{"compound": "MgTi3N", "space_group": "Pm-3m", "method": "DFT (PBEsol)", "volume of the conventional unit cell [Å³]": 71.53, "number of formula units Z": 1, "volume per atom [Å³]": 14.31}
{"compound": "Ga3Ir", "space_group": "No. 136", "method": "DFT (PBE)", "volume of the conventional unit cell [Å³]": 292.3, "number of atoms in the cell": 16}
{"compound": "HgKAs3O6", "space_group": "No. 146", "method": "DFT (PBEsol)", "volume of the conventional unit cell (hexagonal axes, 33 atoms) [Å³]": 637.0}
{"compound": "Cs2HgClBr3", "space_group": "Immm", "method": "PET-OMAD-S (machine-learned potential)", "volume of the conventional unit cell [Å³]": 521.4, "number of atoms in the cell": 14, "volume per atom [Å³]": 37.24}